Calculated properties

| Crystal | Space group | Case | Functional | Remark | Result |
|---|---|---|---|---|---|
| W5Cr | P4/mmm | - | HISS | without LO-TO splitting | top zone-centre optical mode 350 1/cm |
| CdInPSe | R3m, no. 160 | point defect Y_Cd, under the most favorable growth conditions for the defect | r2SCAN+rVV10 with HSE06 band edges | - | formation energy at the VBM for charge state +1 0.17 eV; formation energy at the VBM for charge state 0 1.52 eV |
| GeMgYb | Pnma, no. 62 | - | DFT-r2SCAN | - | bulk modulus B_0 56 GPa |
| Zr2TaMn3 | P4/mmm | -0.8% uniaxial strain along [001] | DFT-PBEsol | - | electronic density of states near the Fermi level (within about 0.2 eV) 0.987 states/eV per atom; max. atomic spin moment m_s 0.000 μ_B; elastic strain energy 0.833 meV atom⁻¹; σ_uniaxial (tensile > 0) -2.357 GPa |
| FeSc2Ta | P4mm, no. 99 | - | DFT-r2SCAN | - | hyperbolic window width 0.00 eV; mean ε2 over 800–2500 nm (interband only, no Drude term) 40 |
| La2O6PdZn | P21/c, no. 14 | for T = 600 K | DFT-r2SCAN | - | force from third-order IFCs as % of that from second-order IFCs at classical thermal displacements 23; percentage contribution of four-phonon processes to the scattering of heat-carrying phonons 11; 100 × κ_C/(κ_P + κ_C) 27 |
| La2Mn3P4Rh | P-4m2, no. 115 | - | DFT-r2SCAN | - | magnetic moment at the Rh site 0.13 μ_B |
| Ge2P4Sr3 | P21/c, no. 14 | for T = 300 K | r2SCAN+rVV10 | - | force from third-order IFCs as % of that from second-order IFCs at classical thermal displacements 19; percentage contribution of four-phonon processes to the scattering of heat-carrying phonons 4; 100 × κ_C/(κ_P + κ_C) 6 |